DFT results

HgHfN2 (R-3m) was studied in r2SCAN+rVV10, where its density equals 11.39 g/cm³, its energy above competing phases equals 279 meV/atom and its cohesive energy equals 5.13 eV/atom.